{"compound": "Nb3NiAl3Si2", "space_group": "P-62m", "method": "r2SCAN", "average Bader volume of Nb [Å^3]": 15.4, "average Bader volume of Ni [Å^3]": 21.9, "average Bader volume of Al [Å^3]": 7.0, "average Bader volume of Si [Å^3]": 21.3}
{"compound": "La2Pt2Al", "space_group": "C2/c", "method": "r2SCAN", "average Bader volume of La [Å^3]": 22.4, "average Bader volume of Pt [Å^3]": 27.8, "average Bader volume of Al [Å^3]": 14.9}
{"compound": "SOBr2", "space_group": "Pca21", "method": "r2SCAN+rVV10", "average Bader volume of S [Å^3]": 15.2, "average Bader volume of Br [Å^3]": 35.6, "average Bader volume of O [Å^3]": 17.0}
{"compound": "PbCd5Cl12", "space_group": "C2/m", "method": "r2SCAN+rVV10", "average Bader volume of Pb [Å^3]": 23.3, "average Bader volume of Cd [Å^3]": 16.0, "average Bader volume of Cl [Å^3]": 29.6}